DFT results

Crystal  Symmetry  Case  Theory  Lowest zone-centre optic mode frequency (negative when imaginary) [cm-1]
TlAgSe  Pnma  -1.6% biaxial strain in the (010) plane  DFT (PBEsol)  23.46